PrMn<sub>2</sub>Sb<sub>3</sub>O<sub>12</sub> [P3] by r²SCAN (remark: 4f moments left out; the magnetic order is undecided) => total magnetic moment per formula unit 2.00 μB
copper iron fluoride (CuFeF<sub>6</sub>) [P2<sub>1</sub>/c] by r²SCAN => total magnetic moment per formula unit 0.00 μB
V5GaC2 [P63/mmc] by r2SCAN+rVV10 => total magnetic moment per formula unit 0.00 μB
Eu-Os-Zn compound Eu<sub>6</sub>Os<sub>8</sub>Zn<sub>15</sub> [Fm-3m] by PBE+U (remark: another spin order may be lower) => total magnetic moment per formula unit 41.85 μB
Na5Pu3O12 [R-3] by r²SCAN => total magnetic moment per formula unit 5.0 μB
Co-Mn-Fe compound Co<sub>2</sub>MnFe [P4/mmm] by r²SCAN => total magnetic moment per formula unit 9.07 μB
gadolinium molybdenum boride (GdMoB<sub>4</sub>) [Pbam] by r²SCAN => total magnetic moment per formula unit 7.00 μB
Ti-Cu compound Ti<sub>3</sub>Cu [P4/mmm] by r²SCAN => total magnetic moment per formula unit 4.13 μB
In<sub>32</sub>O<sub>47</sub>S [C2] by r2SCANh => total magnetic moment per formula unit 0.00 μB
AuSnF9 [P-3] by r2SCAN+rVV10 => total magnetic moment per formula unit 0.00 μB
Hg3VSe2F6 [C2/m] by r2SCAN+U+rVV10 => total magnetic moment per formula unit 1.00 μB
manganese tin oxide (Mn<sub>3</sub>SnO) [P-4m2] by PBE => total magnetic moment per formula unit 0.00 μB
lithium magnesium cobalt fluoride (LiMg<sub>4</sub>CoF<sub>12</sub>) [P2<sub>1</sub>/m] by r²SCAN => total magnetic moment per formula unit 0.00 μB
cobalt telluride (Co<sub>3</sub>Te<sub>4</sub>) [Fd-3m] by r²SCAN (remark: doubtful; other calculations of this phase find no net moment) => total magnetic moment per formula unit 0.98 μB
strontium titanium ruthenium oxide (Sr<sub>3</sub>TiRuO<sub>7</sub>) [I4mm] by r2SCAN+rVV10 (remark: doubtful) => total magnetic moment per formula unit 2.01 μB
rhombohedral perovskite potassium metaniobate by r2SCAN+rVV10 => total magnetic moment per formula unit 0.00 μB